First-principles data

AlSiSe3 (R-3) | r2SCAN+rVV10 | decomposition energy for Se(s) loss 0.77 eV per Se atom | weight loss as selenium in the first decomposition step 40.6 %
Na3PaSe4 (P2/c) | r2SCAN+rVV10 | decomposition energy for Se(s) loss 1.72 eV per Se atom | weight loss as selenium in the first decomposition step 6.4 %